First-principles data

1. VMgCaF6 (P-31c): r2SCAN+U electron occupation of the 3d subshell per vanadium atom 3.4, occupied V 3d band centre relative to the VBM -0.75 eV, electron occupation of the 2p subshell per fluorine atom 5.8, occupied F 2p band centre relative to the VBM -6.25 eV
2. NdAsO4 (I41/a), at 300 K: DFT (r2SCAN) lattice contribution to the thermal conductivity parallel to a 9.4 W/m-K, lattice thermal conductivity κl in the b direction 9.4 W/m-K, κL along c 6.8 W/m-K